Calculated properties

crystal & symmetry & case & theory & remark & result \\
\hline
ordered Rb2.5Na0.5As & P63/mmc & - & r2SCAN+rVV10 shifted to the HSE06 gap & - & calculated onset energy in excess of the band gap Eg 0.29 eV; photon energy hν at the 10 per micron onset of direct absorption 1.59 eV; absorption coefficient at 589 nm from direct transitions 17 per μm; ideal PCE at 0.5 μm absorber thickness (direct transitions only) 8.8 % \\
AgRu2(P2O7)2 & P-1 & at 600 K & DFT-r2SCAN & - & frequency at which the normalised accumulated lattice thermal conductivity for 100 nm crystallites reaches 50% 121 cm^-1; frequency at which the normalised accumulated lattice thermal conductivity for 100 nm crystallites reaches 90% 358 cm^-1 \\
Li2NiO4Rh & P2/m & - & r2SCAN+U & - & NN Rh–O separation 1.99 Å; NN Ni–O separation 2.02 Å; NN Li–O separation 2.08 Å \\
KPS4Sn & P21/c & point defect S_i, growth conditions giving the lowest defect formation energy & r2SCAN with HSE06 band edges & further charges may be stable & defect formation energy with EF halfway between the VBM and CBM 0.68 eV \\